tetragonal Sr4In5La [No. 123] / MACE-MPA-0 (machine-learned potential) / lowest Γ-point phonon frequency excluding acoustic modes (imaginary reported as negative) 33.22 1/cm
tetragonal zirconium monotelluride [No. 129], +2.4% biaxial strain in the (001) plane, other dimensions held / r2SCAN+D3(BJ) (remark: doubtful) / lowest Γ-point phonon frequency excluding acoustic modes (imaginary reported as negative) 29.81 1/cm
tetragonal BeCN2 [No. 119], +1% uniaxial strain along [001] / r2SCAN / lowest Γ-point phonon frequency excluding acoustic modes (imaginary reported as negative) 363.5 1/cm / phonon thermal conductivity perpendicular to the c-axis at 300 K 68.37 W m-1 K-1
monoclinic RhPt5 [No. 12], +2.4% uniaxial strain along [100] / HSE06 / lowest Γ-point phonon frequency excluding acoustic modes (imaginary reported as negative) 79.49 1/cm